DFT results

Within r²SCAN, Y5Co19 (R-3m) is found to have a μ_0M_s of 0.98 T.
monoclinic PaU2PuAs4 (P2/m) was studied in r²SCAN, where its μ_0M_s equals 0.070 T and its DOS spin polarization at E_F equals 52 %.